Simulation summary

When rhombohedral VBSe3 [R-3, No. 148] is calculated with r2SCAN+rVV10, the bulk modulus is 48 GPa.

We ran r2SCAN on tetragonal Mg3WIr4 [P4/mmm, No. 123] and found that its bulk modulus is 198 GPa.

We ran r2SCAN on monoclinic Si2TeS3 [C2, No. 5] and found that its bulk modulus is 26 GPa.

When AsSeS [C2/m] is calculated with r2SCAN+rVV10, the bulk modulus is 30 GPa.